First-principles data

Task: estimate the DFT-r2SCAN result for Au4InGa2 [R-3m].
Answer: electric field gradient Vzz at In -5.93 ×10²¹ V/m², electric field gradient asymmetry η at the indium nucleus 0.00, In NQCC (absolute value) 111 MHz, highest NQR transition frequency for In 18.5 MHz, electric field gradient Vzz at Ga 1.61 ×10²¹ V/m² and electric field gradient asymmetry η at the gallium nucleus 0.00

Q: What does r²SCAN+rVV10 give for monoclinic CsRbAsH [Cm]?
A: The electron effective mass for density of states calculations is 0.32 m_0, the CB effective density of states at 300 K is 4.5e+18 per cm³, the energy difference between the first and second conduction bands is 0.70 eV, the hole effective mass mh* is 1.2 m_0, the density of states effective mass of holes is 2.7 m_0 and the effective density of states in the valence band at 300 K is 1.1e+20 per cm³.

Task: estimate the PBE0 result for a vacancy of Hf next to interstitial H in monoclinic HfO2 [P21/c] (remark: the host may rearrange around v_Hf–H_i(-5); v_Hf–H_i(-5) may not be converged).
Answer: transition level (-3/-5) above Ev 5.74 eV

Q: What does DFT-r2SCAN give for tetragonal Zr2MoZn [P4/mmm]?
A: The mean net atomic charge of Zr from Bader analysis is 1.12 e, the mean net atomic charge of Mo from Bader analysis is -1.22 e and the mean net atomic charge of Zn from Bader analysis is -1.02 e.

Q: What does r²SCAN+U give for tetragonal Rb3MnF7 [P4/mbm]?
A: The effective density of states in the valence band at 300 K is 2.5e+21 per cm³, the splitting between the top valence band and the next same-spin band is 0.00 eV and the depth of the opposite-spin valence-band top below the VBM is 0.00 eV.

Task: estimate the r²SCAN+U result for rhombohedral ZnCr3(SO4)6 [R3].
Answer: enthalpy of formation -1.7 eV atom⁻¹

Task: estimate the DFT-r2SCAN result for monoclinic Na3InCr2S6 [C2/m].
Answer: electron effective mass for density of states calculations 3.4 m_0, CB effective density of states at 300 K 1.5e+20 per cm³, spacing of the two lowest conduction bands in the spin channel of the CBM 0.01 eV, energy of the opposite-spin conduction band minimum above the CBM 0.12 eV, hole effective mass mh* 1.5 m_0 and density of states effective mass of holes 1.5 m_0

Q: What does r²SCAN+U give for orthorhombic K2Zn4Mn2Si4O15 [Imm2]?
A: The C44 is 20.6 GPa, the C55 is 47.5 GPa and the C66 is 32.4 GPa.